Simulation summary

Formula  Space group  Functional  Result
MnScCl$_{6}$  C2  r2SCAN+U+rVV10  volume 24.4 Å³ per atom
Ti3Fe2Ag  P4/mmm  r2SCAN meta-GGA  Neel temperature 783 K; mean field temperature 1020 K; Curie Weiss temperature 970 K
MnNi$_{3}$Cu$_{4}$  C2/m  r2SCAN meta-GGA  plasma frequency 3.94 eV; rms Fermi velocity 3.61 ×10⁵ m/s; resistivity times mean free path 12.5 ×10⁻¹⁶ Ω m²; lowest plasma frequency 3.35 eV; highest plasma frequency 4.52 eV; resistivity times mean free path along best axis 10.1 ×10⁻¹⁶ Ω m²
LiGdAuIn  F-43m  r2SCAN meta-GGA  magnetic moment 0.00 μB per atom